DFT results

* Dy₂Tl (space group Pmmn): DFT-r2SCAN density of states at the Fermi energy 0.46 per eV per atom
* ZnCr₂Se₂S₂ (space group F-43m), T/K = 300: DFT-r2SCAN median phonon mean free path for heat conduction 230 nm, v_median of heat-carrying phonons 2.8 km/s, median lifetime of the phonons responsible for heat conduction 60 ps
* Ca₉CdO₁₀ (space group C2/m), chlorine replacing oxygen (ClO), 8j site at (0.25, 0.1, 0.25), most favorable growth conditions for the defect: r2SCAN with HSE06 band edges (remark: further charges may be stable) midgap formation energy 1.79 eV
* C14 Laves phase TiFe₂: DFT-r2SCAN 3d orbital population per Ti atom (occupied states) 2.9, Ti 3d-band center vs. EF (occupied states) -2.07 eV, 3d orbital population per Fe atom (occupied states) 6.8, Fe 3d-band center vs. EF (occupied states) -2.70 eV
* CdP₃ (space group Pmmn): DFT-r2SCAN absorption cross section per unit volume of a small sphere in water from 400 to 700 nm 10 μm²/μm³, absorption cross section per unit volume of a small sphere in water from 700 to 1350 nm 2.5 μm²/μm³
* AcPt₂Si₂ (space group P4/nmm): DFT-r2SCAN mean net atomic charge of Ac from Bader analysis 1.79 e, mean net atomic charge of Pt from Bader analysis -1.48 e, mean net atomic charge of Si from Bader analysis 0.58 e
* Tl₂Sc₂PaS₆ (space group C2/m): r2SCAN+rVV10 electron effective mass along [010] 1.8 m0, me* (7° from [100]) 2.1 m0, me* at 7° from the ab-plane normal 3.5 m0
* Ag2HgGeTe2S2 (space group C2), S vacancy, in the growth that favours it most: r2SCAN+rVV10 with HSE06 band edges (remark: further charges may be stable) formation energy E_f of the defect with charge 0 for a Fermi level at the top of the valence band 0.86 eV
* MgMnO₂ (space group R-3m): r2SCAN+U hydrostatic pressure coefficient of the energy gap 25.9 meV/GPa, calculated hydrostatic deformation potential of the gap (dE_g/dlnV) -4.21 eV, calculated direct-gap volume deformation potential aV -4.21 eV, logarithmic derivative of the magnetic moment with respect to volume 0.09, bulk modulus 162 GPa
* La₂ZnSnBi₃ (space group P-4m2): r2SCAN+rVV10 Bi 6p contribution to N(EF) in states per eV per Bi atom 0.40
* La2NiRuO6 (space group R-3): r2SCAN+U formation energy from the elements -2.59 eV atom⁻¹
* TlBiZn₂Cl₈ (space group R-3): r2SCAN+rVV10 m* of holes parallel to the (001) plane 4.8 m0
* Li3TlMg4F12 (space group Im-3): DFT-r2SCAN convex hull distance ΔE_hull 55 meV atom⁻¹, atomisation energy per atom 4.60 eV atom⁻¹, calculated density 4.22 g cm⁻³, formation energy with SOC -3.380 eV atom⁻¹
* Ta2Hf2GeSi (space group P4mm): DFT-PBEsol lowest q = 0 optical phonon frequency ν_opt (minus sign if imaginary) 53.05 cm^-1
* SrMo₂(PO₄)₃ (space group R-3c): DFT-r2SCAN site-projected magnetic moment of Mo 1.39 μB
* Sc₂Zr₃Zn₂ (space group R3m): DFT-r2SCAN (remark: doubtful: the average over energy may be far from the value at the Fermi level itself, and can even change the other way) density of states N(E) averaged over approximately EF ± 0.2 eV 0.508 states/eV per atom